Calculated properties

Sc₃InS₆ (No. 141), light: lamp, lifetime: 1, gap: HSE06, bands: semilocal by a photovoltaic cell's simulation (drift-diffusion, with HSE06's gap and AMSET on r2SCAN's bands) -> power conversion efficiency under lamp illumination 16.4 %, PV cell open circuit voltage under lamp irradiation 0.76 V, short-circuit current per unit incident power under lamp illumination 331 mA/W, fill factor (FF) under the lamp 65 %